DFT results

* orthorhombic Ba₂SiO₄ (space group Pnma): DFT-r2SCAN heat of formation -3.3 eV per atom [experiment: formation enthalpy = -2287.8 kJ/mol (298 K)]
* Ti₄Li₄O₇N (space group Pmm2): DFT-r2SCAN heat of formation -2.7 eV per atom
* AgTe2Se3 (space group I4/mmm): r²SCAN+rVV10 heat of formation 0.0 eV per atom